As measured, RhIn (Pm-3m) has a = 3.2 Å (CsCl type (B2)). B2 RhIn was studied in DFT-PBEsol, where its theoretical density equals 11.19 g/cm³, its avg. NN distance r$_{NN}$ equals 2.759 Å, its cell length a equals 3.185 Å and its In-site bond length averaged over the 8 nearest neighbours equals 2.759 Å.
Within r²SCAN+rVV10, TlAlTe$_{2}$ (P2$_{1}$/c) is found to have a theoretical density of 6.07 g/cm³, an energy above the lowest-energy combination of other phases of 52 meV/atom and an atomization energy per atom of 3.27 eV per atom.
Within r²SCAN+U, CaYCrO$_{4}$ (Pc) is found to have a theoretical density of 4.75 g/cm³ and an energy above the lowest-energy combination of other phases of 40 meV/atom.
KCaFe4As4 (P4/mmm) was studied in DFT-PBE, where its theoretical density equals 5.31 g/cm³, its energy above the lowest-energy combination of other phases equals 0 meV/atom, its atomization energy per atom equals 3.85 eV per atom and its density of states at the Fermi energy equals 0.56 per eV per atom.
BaH(BH$_{4}$) (F$\bar{4}$3m) was studied in r²SCAN+rVV10, where its theoretical density equals 3.14 g/cm³ and its atomization energy per atom equals 3.38 eV per atom.
Within DFT-r2SCAN, TiWNi$_{2}$Ir$_{4}$ (Amm2) is found to have a theoretical density of 17.15 g/cm³, an atomization energy per atom of 6.77 eV per atom and a density of states at the Fermi energy of 0.58 per eV per atom.
Experiment gives TiCl3 (hexagonal) a density of 2.64 g/cm³ (298 K). Within r²SCAN+U+rVV10, TiCl$_{3}$ (P$\bar{1}$) is found to have a theoretical density of 2.66 g/cm³ and an energy above the lowest-energy combination of other phases of -108 meV/atom.
Ba$_{2}$BiO$_{3}$I (R$\bar{3}$) was studied in r²SCAN+rVV10, where its theoretical density equals 4.85 g/cm³ and its atomization energy per atom equals 4.62 eV per atom.